First-principles data

ZnAl₂GeN₄ in #121 | a thermal average over PBEsol's bands (fitted to HSE06's) | conduction-band conductivity mass m*σ based on HSE06 band energies: 0.299 m₀ | HSE06 hole conductivity mass m*_cond: 1.159 m₀
AgAlTe₂ in #122 | a thermal average over PBEsol's bands (fitted to HSE06's, with spin-orbit coupling) | conduction-band conductivity mass m*σ based on HSE06 band energies: 0.152 m₀ | HSE06 hole conductivity mass m*_cond: 0.535 m₀
CsAsCl4 in P21 | a thermal average over PBEsol's bands (fitted to HSE06's) | conduction-band conductivity mass m*σ based on HSE06 band energies: 0.666 m₀